First-principles data

monoclinic GaVO3 (P21/m) / r²SCAN+U / mean Bader charge (Ga): 1.96 e / mean Bader charge (V): 1.94 e / mean Bader charge (O): -1.30 e
C15H18BrNO4S (P21) / r²SCAN+rVV10 / mean Bader charge (C): 0.31 e / mean Bader charge (H): 0.09 e / mean Bader charge (O): -1.22 e / mean Bader charge (N): -1.23 e / mean Bader charge (S): 0.03 e / mean Bader charge (Br): -0.08 e
tetragonal La4AgZn3 (P4/mmm) / r2SCAN meta-GGA / mean Bader charge (La): 1.16 e / mean Bader charge (Ag): -1.23 e / mean Bader charge (Zn): -1.13 e
cubic CuAgAuAl (F-43m) / r2SCAN meta-GGA / mean Bader charge (Cu): 0.20 e / mean Bader charge (Ag): -0.48 e / mean Bader charge (Au): -1.43 e / mean Bader charge (Al): 1.72 e
VMo2 (I4/mmm) / r2SCAN meta-GGA / mean Bader charge (V): 0.68 e / mean Bader charge (Mo): -0.34 e
tetragonal IrPt4Zn5 (P4/mmm) / r2SCAN meta-GGA / mean Bader charge (Ir): -0.65 e / mean Bader charge (Pt): -0.66 e / mean Bader charge (Zn): 0.66 e
monoclinic CoRhIr2 (Cm) / r2SCAN meta-GGA / mean Bader charge (Co): 0.49 e / mean Bader charge (Rh): -0.03 e / mean Bader charge (Ir): -0.23 e
BaPd5Bi2 (Immm) / r2SCAN meta-GGA / mean Bader charge (Ba): 1.29 e / mean Bader charge (Pd): -0.37 e / mean Bader charge (Bi): 0.28 e